[r2SCAN meta-GGA] AlTaO4 [I41/a]: energy separation ΔE to the next valence band = 0.00 eV
[r²SCAN+rVV10] MgHgSe2 [Pna21]: energy above the hull (EAH) = 37 meV per atom, cohesive energy of the solid = 2.82 eV atom⁻¹, volumetric mass density = 5.79 g cm⁻³, energy of formation including the spin-orbit interaction = -0.831 eV atom⁻¹
[r2SCAN meta-GGA] ZnSe2O5 [Pbcn]: avg. Bader charge (Zn) = 1.45 e, avg. Bader charge (Se) = 2.10 e, avg. Bader charge (O) = -1.13 e
[HSE06+D3] Cd2ZnBeTe4 [I-4]: magnetic moment = 0.00 Bohr magnetons per atom
[r2SCAN meta-GGA] Ru₂Sb₂O₇ [Fd3̄m, cubic]: average Bader volume of Ru = 11.4 Å³, average Bader volume of Sb = 14.0 Å³, average Bader volume of O = 11.0 Å³
[r2SCAN meta-GGA] CuAl8 [I4/mmm]: volume = 15.4 Å³/atom
[r2SCAN meta-GGA] perovskite yttrium scandate: volume = 12.2 Å³/atom
[HSE03] Mo2Al [P-3m1]: calculated VBM–CBM gap = 0.00 eV
[r²SCAN+SOC] CsScO₂ [P6₃/mmc, hexagonal], on the lattice of CsLuO2: calculated smallest direct gap = 3.302 eV
[r²SCAN+U] ZnCoF₅ [C2/c, monoclinic]: hole effective mass at 3° from the normal to the bc plane = 2.2 m_0, effective mass of holes in the b direction = 3.5 m_0, hole band mass in a direction inclined at 3° to [001] = 30 m_0
[r2SCAN meta-GGA] RuRh₃Al₄ [Pmmm, orthorhombic]: C44 = 134 GPa, C55 = 127 GPa, C66 = 128 GPa
[r²SCAN+rVV10] Fe₂B (101) on Rb₂HgO₂ (001): d_min (film–substrate) = 1.70 Å, interface dipole (ID) = 2.44 eV
[r²SCAN + SOC] AgP₃S₆ [P2/c, monoclinic], holes in the valence band: maximum S²σ/τ at 300 K = 15 ×10¹⁰ W/(m K² s), maximum S²σ/τ at 600 K = 25 ×10¹⁰ W/(m K² s), maximum S²σ/τ at 900 K = 27 ×10¹⁰ W/(m K² s)
[r²SCAN+rVV10] NaTmS₂ (0001) on SrIn₂O₄ (100): W_sep = 1.29 J/m2, d_min (film–substrate) = 2.17 Å, interface dipole (ID) = -0.593 eV
[PBEsol+DMFT] TiMoAs₂ [Pmc2₁, orthorhombic]: largest paramagnetic-state d-shell local moment at long times = 0.068 Bohr magnetons, largest instantaneous d-electron local moment = 1.747 Bohr magnetons, quasiparticle mass renormalisation = 1.135
[r2SCAN meta-GGA] Sr₂YAgCu₂O₇ [Ima2, orthorhombic]: magnetic moment = 0.00 Bohr magnetons per atom